| Compound | System | Theory | Binding energy ((Mg(Hf)–v(O))^× formed from Mg(Hf)′′ + v(O)^••, > 0 is attractive) [eV] | Binding energy ((Mg(Hf)–v(O))′ formed from Mg(Hf)′′ + v(O)^•, > 0 is attractive) [eV] | Binding energy ((Mg(Hf)–v(O))′′ formed from Mg(Hf)′′ + v(O)^×, > 0 is attractive) [eV] |
|---|---|---|---|---|---|
| ferroelectric orthorhombic hafnium(IV) oxide | magnesium-vacancy pair (Mg(Hf)–v(O)) | HSE | 1.59 | 0.82 | 0.08 |